Simulation summary

Al4Ni3 [Ia-3d] was studied in r²SCAN, where its shortest Ni–Al distance equals 2.42 Å.
Within LDA+U, PdO2 [R-3m] is found to have a wavenumber of the lowest-lying optical phonon at the Brillouin zone centre (negative if imaginary) of 509.4 cm-1.
Mg_{Ga} in GaLaSr2O5 [Fmmm] was studied in r2SCAN with HSE06 band edges, where its zero-phonon line energy E_ZPL for capture of an electron by the defect with charge 0 equals 4.15 eV, its Franck-Condon shift dFC for capture of an electron by a center of charge 0 equals 1.29 eV, its mean phonon energy of the q → q − 1 electron-capture transition with q = 0 equals 43 meV, its lower-bound Huang-Rhys factor for capture of an electron by the defect with charge 0 equals 30.2, its classical activation energy for non-radiative electron capture by a centre of charge 0 equals 1.58 eV and its luminescence band maximum for radiative capture of an electron by the defect with charge 0 equals 2.86 eV.
R-3m Bi(01-12) covered by I-4 Ti3Ge(100), fit 2 was studied in r2SCAN+rVV10, where its W_sep equals 2.13 J/m², its shortest nearest-neighbor distance across the interface equals 2.81 Å and its junction contact potential equals -0.660 eV.
Within r²SCAN, Pd5CaP [P4/mmm] is found to have a L* value of 80, a colour parameter a* of -2, a b* of 6 and a C* of 7.
Mo2FeRbO8 [P-3] was studied in r2SCAN+U, where its asymptotic Curie temperature equals -10 K.
Au5Cu6Pt [Immm] was studied in r²SCAN, where its unscreened free-carrier plasma energy ħω_p equals 6.90 eV, its smallest principal Drude plasma energy ħω_p equals 6.33 eV, its −ε′/ε″ (633 nm) equals 0.89, its solar-weighted absorptance of an optically thick sample equals 28 %, its T_vis of a 10 nm film equals 34 % and its width of the hyperbolic region equals 0.00 eV.
Within r²SCAN, NbZr3Y3N8 [R-3m] is found to have a L* value of 46, a colour parameter a* of -1, a b* of -26 and a C* of 26.
LuLa5Si12N22 [P4nc] was studied in an estimate of Ce³⁺'s light (r2SCAN+U ΔSCF and a learned potential's force constants), where its estimated Stokes shift for trivalent cerium equals 0.36 eV and its est. emission FWHM per band (Ce³⁺ doublet, 300 K) equals 256 meV.
Within r2SCAN+rVV10, K3Ca2US6 [C2/m] is found to have a K 3p orbital occupancy per atom of 6.0, a normalized first moment of the occupied K 3p projected density of states about the VBM of -13.12 eV, a U 6d orbital occupancy per atom of 2.7, a U 5f orbital occupancy per atom of 2.8, a normalized first moment of the occupied U 5f projected density of states about the VBM of -0.84 eV and a S 3p orbital occupancy per atom of 5.0.
FeSbSe [P21/c] was studied in GW (G0W0 from r2SCAN), where its calculated min. direct gap equals 0.83 eV, its quasiparticle weight at the valence band maximum equals 0.66, its spectral weight of the quasiparticle peak at the CBM equals 0.67, its calculated SOC-corrected band gap equals 0.78 eV and its calculated direct band gap with SOC equals 0.82 eV.
Within r2SCAN+rVV10, Zn3Te2S [Cc] is found to have a volume of 24.9 Å³ per atom.
Within r²SCAN, VCu3Te3Se [R3m] is found to have a Cu-projected mean phonon frequency of 143 cm-1, a V-projected mean phonon frequency of 269 cm-1, a Te-projected mean phonon frequency of 121 cm-1 and a Se-projected mean phonon frequency of 162 cm-1.
Within r2SCAN+rVV10, Fm-3m Ir(100) covered by Pnma LaScO3(100) (remark: this method missed its lab check) is found to have an out-of-plane electronic dielectric constant of the film of 4.65.
MnTiSi [P-62m] was studied in r²SCAN, where its incompressibility equals 124 GPa.
C12H17Cl2NO4 [P-1] was studied in r2SCAN+rVV10 shifted to the HSE06 gap, where its index of refraction at 589 nm along a principal axis tilted 28° from a equals 1.57, its refractive index at 589 nm at 55° to the c axis equals 1.81 and its refractive index at 589 nm in a direction 24° from the b axis equals 2.17.
Within r²SCAN, Zn11NiLa [C2/m] is found to have a R(450 nm) of 66 %, a R(550 nm) of 66 %, a R(633 nm) of 64 % and a R(650 nm) of 63 %.
A (101) slab of Ni3Tm2Si5 [Ibam] (no spin) was studied in r²SCAN, where its WF equals 4.25 eV.
Neutral Va_{B} in Cr5B2P [I4/mcm] (B-rich) was studied in r²SCAN, where its unrelaxed E_form equals 2.26 eV and its change in total magnetization equals -2.1 μB.
Within r²SCAN, TaAu5 [P4/mmm] is found to have a width of the hyperbolic region of 0.00 eV and an avg. Im ε_inter for λ from 800 to 2500 nm of 46.
Within r²SCAN, PrPS [Pnma] (remark: 4f levels left out) is found to have an energy above the hull (EAH) of 0.0 meV atom⁻¹ and a density of 4.99 g/cm^3.
A 2D sheet of V2ZrHf2Se10 [C2/m] (2 layers) was studied in r2SCAN+D3(BJ), where its energy of cleavage equals 0.40 J/m².
SnScAuTe3 [Cmcm] was studied in r2SCAN+rVV10, where its avg. Bader vol. (Au) equals 23.1 Å^3, its avg. Bader vol. (Sc) equals 12.0 Å^3, its avg. Bader vol. (Sn) equals 26.3 Å^3 and its avg. Bader vol. (Te) equals 35.3 Å^3.
Within HSE06, Sn3Ir3Ru3In2Mg [Imm2] is found to have a volume of 16.1 Å³ per atom.
Ti_{i} in monoclinic HfO2 was studied in r2SCAN with HSE06 band edges, where its number of unpaired electrons per defect of charge +4 equals 0.00, its number of unpaired electrons per defect of charge +3 equals 1, its number of unpaired electrons per defect of charge +1 equals 1, its number of unpaired electrons per defect of charge -1 equals 1 and its number of unpaired electrons per defect of charge -2 equals 0.00.
Within r2SCAN and r2SCAN+rVV10, Al2InAs3 [Cc] is found to have a static dielectric constant ε0 of 11.5.
Electrons in SnAs4Se7 [P-3m1] was studied in r2SCAN+SOC (remark: The undoped crystal's own electrons and holes change the coefficient by 10 μV/K or more up to 10¹⁹ per cm³ at 600 K and up to 10¹⁹ at 900 K, and the second set's often at heavier doping and lower temperature too. Those values hang on the gap, and on giving electrons and holes the same relaxation time. r2SCAN usually makes a gap too narrow. HSE06 gives these bands a gap of 0.42 eV), where its thermoelectric power at 600 K and a carrier density of 1e+18 cm⁻³ equals -121 uV/K, its thermoelectric power at 600 K and a carrier density of 1e+19 cm⁻³ equals -193 uV/K, its thermoelectric power at 600 K and a carrier density of 1e+20 cm⁻³ equals -105 uV/K and its thermoelectric power at 600 K and a carrier density of 1e+21 cm⁻³ equals -102 uV/K.
Cr2Sr3O6 [I4/mmm] (at 600 K) was studied in r2SCAN+U, where its lattice thermal conductivity (κl) along [100] equals 3.2 W/(m K), its b-axis lattice thermal conductivity equals 3.2 W/(m K) and its c-axis lattice thermal conductivity equals 1.9 W/(m K).
In2Cu2PtIrTi2 [P-4m2] was studied in r²SCAN, where its avg. Bader charge (Ti) equals 1.48 e, its avg. Bader charge (Ir) equals -1.73 e, its avg. Bader charge (Pt) equals -1.63 e, its avg. Bader charge (Cu) equals -0.24 e and its avg. Bader charge (In) equals 0.45 e.
Within r2SCAN+SOC, n-type carriers in Cd4NaP3 [R-3m] (remark: The undoped crystal's own electrons and holes change the coefficient by 10 μV/K or more up to 10¹⁸ per cm³ at 600 K and up to 10¹⁸ at 900 K, and the second set's often at heavier doping and lower temperature too. Those values hang on the gap, and on giving electrons and holes the same relaxation time. r2SCAN usually makes a gap too narrow. HSE06 gives these bands a gap of 0.65 eV) is found to have a (PF/τ)_max (300 K) of 6.9 ×10¹⁰ W/(m K² s), a (PF/τ)_max (600 K) of 28 ×10¹⁰ W/(m K² s) and a (PF/τ)_max (900 K) of 54 ×10¹⁰ W/(m K² s).
Within HSE06+SOC, CuPt-ordered InGaP2 [R3m] is found to have an undoped electrical conductivity over relaxation time at 900 K of 0.00052 ×10¹⁸ per Ω m s.
AgNiSc2 [P4/mmm] was studied in r²SCAN, where its unscreened free-carrier plasma energy ħω_p equals 5.81 eV, its first (lowest) plasmon energy equals 5.62 eV, its solar-weighted absorptance of an optically thick sample equals 41 %, its T_vis of a 10 nm film equals 41 %, its width of the hyperbolic region equals 0.00 eV and its avg. Im ε_inter for λ from 800 to 2500 nm equals 10.